First-principles data

crystal & symmetry & case & method & result \\
\hline
LiNbCl$_{6}$ (lithium hexachloroniobate) & R$\bar{3}$, no. 148 & - & r2SCAN+rVV10 & hole effective mass in the ab plane 3.5 m_0; m$_{h}$* (∥ c) 1.8 m_0 \\
Hf4GeSn3 & P-43m & - & r2SCAN & average volume per atom 33.0 Å^3/atom \\
NaCl-type barium monoxide & - & n-type carriers & r2SCAN with spin–orbit coupling & 900 K Seebeck coefficient when doped to 1e+18 carriers per cubic centimeter -658 μV/K; 900 K Seebeck coefficient when doped to 1e+19 carriers per cubic centimeter -460 μV/K; 900 K Seebeck coefficient when doped to 1e+20 carriers per cubic centimeter -266 μV/K; 900 K Seebeck coefficient when doped to 1e+21 carriers per cubic centimeter -100 μV/K \\
SrSc$_{2}$O$_{4}$ (strontium scandate) & Cmcm, no. 63 & - & diffusion Monte Carlo on cohesion (with LDA's fixed nodes) & DMC cohesive energy 6.61 eV/atom \\
Pd$_{7}$GaAs$_{2}$ & I4/mmm, no. 139 & - & r2SCAN & occupation n_4d per Pd atom 9.2; occupied Pd 4d band center relative to the Fermi level -3.26 eV; occupation n_4s per Ga atom 1.2; occupied Ga 4s band center relative to the Fermi level -6.77 eV; occupation n_4p per Ga atom 2.0; occupied Ga 4p band center relative to the Fermi level -3.93 eV \\
ordered WTe$_{0.5}$S$_{1.5}$ & P$\bar{6}$m2, no. 187 & - & r2SCAN+rVV10 & single-crystal elastic constant C11 225 GPa; single-crystal elastic constant C12 53.7 GPa; single-crystal elastic constant C13 10.7 GPa; single-crystal elastic constant C33 49.7 GPa; single-crystal elastic constant C44 15.6 GPa \\
YVO$_{4}$ (yttrium orthovanadate) & Cmcm, no. 63 & substitutional Co impurity at the Y site, in the growth that favours it most & r2SCAN with HSE06 band edges & defect formation energy at the valence band maximum (q = 0) 1.22 eV; defect formation energy at the valence band maximum (q = -1) 3.59 eV; defect formation energy at the valence band maximum (q = -2) 8.19 eV \\
La$_{8}$Au$_{2}$In & C2/m, no. 12 & - & r2SCAN & average volume per atom 33.2 Å^3/atom \\